Simulation summary

With r2SCAN+rVV10, we obtain for ordered MgTe0.75Se0.25(001) (space group P-4m2, no. 115) (top layer half a plane of Mg, then Te, Mg, Te, Mg and Te, from the bulk band edges) a CBM depth below vacuum of 4.50 eV. With HSE06, we obtain for KZnSb(10-10) (space group P63/mmc, no. 194) (top layer Zn (out of ZnSb), then Sb (out of ZnSb) and 2 K, from the bulk band edges) a CBM depth below vacuum of 1.58 eV. With vdW-DF3-opt1, we obtain for a (11-20)-oriented slab of In4NP3 (approx. thickness 10 Å, Sb instead of the outermost P) a CBM depth below vacuum of 4.46 eV. With r²SCAN, we obtain for YBiO3(0001) (space group R-3, no. 148) (9.8 Å thin film) a CBM depth below vacuum of 3.31 eV.